tetragonal CrVO4 (space group I41md), transition: Curie; r²SCAN+U; magnetic disordering energy: 14 meV per spin; proportion of spin magnitude preserved under magnetic disorder: 92 %; pressure difference Δp (magnetically disordered minus ordered): -0.1 GPa